We ran r2SCAN+rVV10 with HSE06 band edges on a missing Ga atom in Ag2Ga2TeSe3 (#5) (Δμ at the growth limit of lowest defect ΔH_f) (remark: further charges may be stable) and found that its defect formation energy ΔH_D,q (q = +3, E_F = E_V) is 2.34 eV, its defect formation energy ΔH_D,q (q = +2, E_F = E_V) is 2.33 eV, its defect formation energy ΔH_D,q (q = +1, E_F = E_V) is 2.42 eV, its defect formation energy ΔH_D,q (q = 0, E_F = E_V) is 2.48 eV and its defect formation energy ΔH_D,q (q = -3, E_F = E_V) is 4.46 eV.
When the N self-interstitial in Sm2O2(CN2) (#164) (Δμ at the growth limit of lowest defect ΔH_f) is calculated with r2SCAN with HSE06 band edges (remark: further charges may be stable), the defect formation energy ΔH_D,q (q = +3, E_F = E_V) is 2.31 eV, the defect formation energy ΔH_D,q (q = +2, E_F = E_V) is 2.63 eV, the defect formation energy ΔH_D,q (q = +1, E_F = E_V) is 3.69 eV, the defect formation energy ΔH_D,q (q = 0, E_F = E_V) is 4.90 eV, the defect formation energy ΔH_D,q (q = -1, E_F = E_V) is 7.13 eV and the defect formation energy ΔH_D,q (q = -2, E_F = E_V) is 10.33 eV.
We ran r2SCAN with HSE06 band edges on Si on Ge's site in alpha-quartz GeO2 (P3121) (in the growth that favours it most) and found that its defect formation energy ΔH_D,q (q = 0, E_F = E_V) is -0.03 eV.
We ran r2SCAN with HSE06 band edges on a Nd substitutional on Sc in Sc2TeO6 (#136) (Δμ at the growth limit of lowest defect ΔH_f) and found that its defect formation energy ΔH_D,q (q = +1, E_F = E_V) is 1.04 eV, its defect formation energy ΔH_D,q (q = 0, E_F = E_V) is 1.50 eV, its defect formation energy ΔH_D,q (q = -1, E_F = E_V) is 5.33 eV and its defect formation energy ΔH_D,q (q = -2, E_F = E_V) is 8.51 eV.
When a N substitutional on O in tetragonal double perovskite Sr2GaSbO6 (4e site, x = 0, y = 0, z = 0.25, in the growth limit that most favours the defect) is calculated with r2SCAN with HSE06 band edges, the defect formation energy ΔH_D,q (q = +1, E_F = E_V) is 2.12 eV, the defect formation energy ΔH_D,q (q = 0, E_F = E_V) is 3.48 eV and the defect formation energy ΔH_D,q (q = -1, E_F = E_V) is 5.72 eV.
We ran r2SCAN with HSE06 band edges on a Li substitutional on Ca in Sr2CaO3 (#164) (Δμ at the growth limit of lowest defect ΔH_f) and found that its defect formation energy ΔH_D,q (q = +2, E_F = E_V) is 1.29 eV, its defect formation energy ΔH_D,q (q = 0, E_F = E_V) is 1.65 eV and its defect formation energy ΔH_D,q (q = -1, E_F = E_V) is 2.70 eV.
When a F substitutional on S in MoS2 (#194) (Δμ at the growth limit of lowest defect ΔH_f) is calculated with r2SCAN+rVV10 with HSE06 band edges (remark: The perfect crystal gains by a distortion that a defect or a carrier set off in another calculation, so it is probably unstable at 0 K, and these numbers are for the undistorted form), the defect formation energy ΔH_D,q (q = +1, E_F = E_V) is 0.60 eV, the defect formation energy ΔH_D,q (q = 0, E_F = E_V) is 1.36 eV and the defect formation energy ΔH_D,q (q = -1, E_F = E_V) is 3.10 eV.
When Y on Ca's site in Ca4(CN2)N2 (Pnma) (site 4c at 0.14 0.25 0.76, in the growth that favours it most) is calculated with r2SCAN with HSE06 band edges, the defect formation energy ΔH_D,q (q = +1, E_F = E_V) is -1.18 eV.
We ran r2SCAN with HSE06 band edges on a C substitutional on P in SrZnPF (#129) (Δμ at the growth limit of lowest defect ΔH_f) (remark: further charges may be stable) and found that its defect formation energy ΔH_D,q (q = 0, E_F = E_V) is 2.88 eV and its defect formation energy ΔH_D,q (q = -1, E_F = E_V) is 3.48 eV.
When Cl on O's site in Y3CuO6 (P-1) (site 2i at 0.15 0.29 0.39, in equilibrium with the phases into which the crystal would decompose) is calculated with r2SCAN with HSE06 band edges, the defect formation energy ΔH_D,q (q = +1, E_F = E_V) is 1.24 eV and the defect formation energy ΔH_D,q (q = 0, E_F = E_V) is 2.59 eV.
When a Cr substitutional on Cu in Cu2InAlS4 (#121) (Δμ at the growth limit of lowest defect ΔH_f) is calculated with r2SCAN with HSE06 band edges, the defect formation energy ΔH_D,q (q = +2, E_F = E_V) is 0.80 eV, the defect formation energy ΔH_D,q (q = +1, E_F = E_V) is 0.34 eV and the defect formation energy ΔH_D,q (q = 0, E_F = E_V) is 1.40 eV.
We ran r2SCAN with HSE06 band edges on interstitial H in Ba(OH)Br (Pnma) (in the growth that favours it most) and found that its defect formation energy ΔH_D,q (q = +1, E_F = E_V) is -2.20 eV and its defect formation energy ΔH_D,q (q = -1, E_F = E_V) is 6.12 eV.
We ran r2SCAN+rVV10 with HSE06 band edges on Mg on Cu's site in Cu2HgSiTe3S (Cm) (in the growth that favours it most) and found that its defect formation energy ΔH_D,q (q = +1, E_F = E_V) is 0.70 eV and its defect formation energy ΔH_D,q (q = 0, E_F = E_V) is 1.48 eV.
We ran r2SCAN with HSE06 band edges on a missing Ga atom in chalcopyrite Ga2AsP (Δμ at the growth limit of lowest defect ΔH_f) (remark: further charges may be stable) and found that its defect formation energy ΔH_D,q (q = +1, E_F = E_V) is 2.70 eV, its defect formation energy ΔH_D,q (q = 0, E_F = E_V) is 3.54 eV, its defect formation energy ΔH_D,q (q = -1, E_F = E_V) is 3.85 eV, its defect formation energy ΔH_D,q (q = -2, E_F = E_V) is 4.58 eV and its defect formation energy ΔH_D,q (q = -3, E_F = E_V) is 5.51 eV.
When a Co substitutional on Ta in Sr2InTaO6 (#12) (Δμ at the growth limit of lowest defect ΔH_f) is calculated with r2SCAN with HSE06 band edges, the defect formation energy ΔH_D,q (q = 0, E_F = E_V) is 1.75 eV, the defect formation energy ΔH_D,q (q = -1, E_F = E_V) is 3.44 eV and the defect formation energy ΔH_D,q (q = -2, E_F = E_V) is 6.01 eV.
We ran r2SCAN+rVV10 with HSE06 band edges on Zr on the Sn site in Zr3Sn2Se8 (#12) (Δμ at the growth limit of lowest defect ΔH_f) (remark: further charges may be stable) and found that its defect formation energy ΔH_D,q (q = +2, E_F = E_V) is -0.38 eV, its defect formation energy ΔH_D,q (q = +1, E_F = E_V) is 0.51 eV and its defect formation energy ΔH_D,q (q = 0, E_F = E_V) is 1.41 eV.